Calculated properties

When MgGa2Te4 (R-3m, #166) is calculated with r2SCAN+rVV10, the energy barrier for interlayer sliding is 1.88 meV/Å².

When CsIrP (P4/nmm, #129) is calculated with vdW-DF3-opt2, the energy barrier for interlayer sliding is 0.13 meV/Å² and the interlayer sliding barrier (at the harder gap if there are two) is 0.13 meV/Å².

We ran r2SCAN+rVV10 on GaNHF (P3m1, #156) and found that its energy barrier for interlayer sliding is 8.80 meV/Å² and its interlayer sliding barrier (at the harder gap if there are two) is 8.80 meV/Å².

We ran r2SCAN+rVV10 on TiCl (R-3m) and found that its energy barrier for interlayer sliding is 0.97 meV/Å².

When 1T-molybdenum disulfide is calculated with r2SCAN+D4, the energy barrier for interlayer sliding is 1.84 meV/Å² and the interlayer sliding barrier (at the harder gap if there are two) is 1.84 meV/Å².

When GeAs2Te4 (R-3m) is calculated with r2SCAN+rVV10, the energy barrier for interlayer sliding is 2.28 meV/Å².

When Nb2CSe2 (P-3m1, #164) is calculated with r2SCAN+rVV10, the energy barrier for interlayer sliding is 2.63 meV/Å².

When Al2CCl2 (R-3m) is calculated with optB86b-vdW, the energy barrier for interlayer sliding is 0.79 meV/Å².

When 3R-tantalum disulfide is calculated with rev-vdW-DF2, the energy barrier for interlayer sliding is 1.54 meV/Å².

When GeS2 (germanium disulfide) (P4_2/nmc, #137) is calculated with r2SCAN+D4, the energy barrier for interlayer sliding is 3.83 meV/Å² and the interlayer sliding barrier (at the harder gap if there are two) is 3.83 meV/Å².

We ran vdW-DF3-opt2 on AsTeI (P3m1, #156) and found that its energy barrier for interlayer sliding is 2.36 meV/Å² and its interlayer sliding barrier (at the harder gap if there are two) is 2.36 meV/Å².

When GdSbBr6 (R3, #146) is calculated with r2SCAN+rVV10, the energy barrier for interlayer sliding is 1.09 meV/Å².

When 2H-molybdenum diselenide (P6_3/mmc, #194) is calculated with optB86b-vdW, the energy barrier for interlayer sliding is 2.80 meV/Å² and the interlayer sliding barrier (at the harder gap if there are two) is 2.80 meV/Å².